[HSE06] MgAgF4 [P21/c], (001) surface, 10.8 Å film: near-Fermi-level density of states (DOS, window half-width ≈ 0.2 eV) = 0.370 states/eV per atom
[HSEsol] ScBiSe3 [P21/m], (010) surface, 5.9 Å film: surface electron affinity χ = 4.1 eV
[r²SCAN+U shifted to the HSE06 gap] KVOF3 [#12]: refractive index n_b at 589 nm = 1.49, refractive index (589 nm, 5° from c) = 1.51, refractive index at 589 nm nearly parallel to a* = 1.75
[Meep, on r²SCAN+U with the gap of HSE06] CrSbO4 [#65]: 248 nm extinction ratio as a wire-grid polarizer = 4.3 dB, wire-grid transmittance T at λ = 248 nm = 86 %
[PBEsol] Zr4Ga3Al [Pmm2]: V/N = 19 Å³/atom
[r²SCAN shifted to the HSE06 gap] SbO(PO4) [C2/c]: long-wavelength limit of the optical refractive index n_∞ = 1.71, high-frequency relative permittivity = 2.94, n(589 nm) = 1.73, long-wavelength birefringence = 0.031, optical birefringence at 589 nm = 0.032, Abbe number (ν_d) = 53
[HSE06] ZrSiO4 [#141], interstitial Ni (Ni_i) diffusion, zircon-type, +2 charge state, unpaired electrons: 2: migration barrier E_m in the [0 0 1] direction = 0.74 eV
[r²SCAN+rVV10 with HSE06 band edges] P-4m2 HgCdTe2(100) [zincblende (110)] on I-42d CuInS2(110): valence band step from CuInS2 to HgCdTe2 = 0.18 eV, conduction band step from CuInS2 to HgCdTe2 = -0.58 eV
[r²SCAN] intermetallic Sr3Au4Ga2 [#12]: ε′(633 nm) = -5.8, imaginary permittivity ε″ at 633 nm = 14
[r²SCAN+rVV10] K6InTe4Cl [P63mc]: formation enthalpy = -1.3 eV atom⁻¹
[r²SCAN] tungsten chromium boride WCrB [#62]: formation enthalpy = -0.3 eV atom⁻¹
[r²SCAN] intermetallic NbRhIn [#71]: DOS at the Fermi level = 0.39 per eV per atom
[r²SCAN+rVV10] C6H10N8O12Sr [C2/c]: density of states effective mass of holes = 7.2 m_0, effective density of states in the valence band at room temperature = 4.9e+20 per cm³, energy separation between the two highest valence bands = 0.00 eV
[HSE06] La4SnSe3 [I4/mmm], (100) surface, 6.1 Å film: near-Fermi-level density of states (DOS, window half-width ≈ 0.2 eV) = 0.433 states/eV per atom
[HSE06] rubidium sodium aluminum fluoride Rb2NaAl6F21 [#5], point defect Si_Al, Wyck. 4c, x/a = 0.19, y/b = 0.22, z/c = 0.31 (remark: By its imaginary polar vibration the perfect crystal would distort at 0 K, and these numbers are for the undistorted form): charge-state transition level (-/+) referenced to the VBM = 7.95 eV, charge-state transition level (-/+) under the CBM = 1.62 eV
[r²SCAN+rVV10] CrSnSe3 [P21/m], at 300 K: 100 × F_cubic/F_harmonic at classical thermal displacements = 19, four-phonon scattering as a percentage of all scattering of heat-carrying phonons = 9, tunnelling contribution as a percentage of thermal conductivity = 2
[r²SCAN] barium lanthanum silver silicide BaLaAgSi3 [#69]: plasma frequency = 2.37 eV, RMS Fermi velocity = 3.10 ×10⁵ m/s, product of electrical resistivity ρ and carrier mean free path λ = 29.8 ×10⁻¹⁶ Ω m², min. plasma freq. = 1.80 eV, ħω_p (max) = 2.66 eV, product of bulk resistivity and mean free path (ρ_0λ) along the optimal axis = 24.2 ×10⁻¹⁶ Ω m²
[r²SCAN] KBe2PH2 [Cmcm]: 3p orbital population per K atom (occupied states) = 6.0, band center ε_3p − E_VBM of occupied K states = -13.84 eV, 3p orbital population per P atom (occupied states) = 4.0, band center ε_3p − E_VBM of occupied P states = -1.50 eV, 1s orbital population per H atom (occupied states) = 1.0, band center ε_1s − E_VBM of occupied H states = -4.69 eV
[PBEsol] platinum nickel palladium germanide Pt4Ni3PdGe4 [#121]: near-Fermi-level density of states (DOS, window half-width ≈ 0.4 eV) = 0.237 states/eV per atom, alloy formation enthalpy from the P4/nmm parent compounds PtNiGe and PtPdGe = 11.21 meV/atom
[mBEEF] MgCdSnSe2S [#8]: hole effective mass m_h* harmonically averaged over directions = 0.506 m_0
[r²SCAN+SOC] Pt7In [Fm-3m], Pb substituting for In, 1 in 4 (remark: doubtful: it includes the strain energy of another functional's geometry): energy of substitution = 1.5 eV
[r²SCAN] ordered Ni3Ge0.2Si0.8 [#123]: V_zz(Ge) = 1.13 ×10²¹ V/m², asymmetry parameter of the electric field gradient at Ge = 0.00, Ge quadrupolar coupling constant C_Q (absolute value) = 5.37 MHz, highest-frequency Ge NQR line = 0.894 MHz
[r²SCAN] intermetallic Dy2Hg3Sn3 [#47]: formation enthalpy = -0.5 eV atom⁻¹
[r²SCAN + spin-orbit coupling] Li2SO4 [#63]: valence-band spin-splitting energy = 0.00 meV, valence-band linear Rashba/Dresselhaus spin-splitting coefficient = 0.00 eV Å, conduction-electron spin splitting = 0.00 meV, spin-splitting coefficient α for conduction electrons = 0.00 eV Å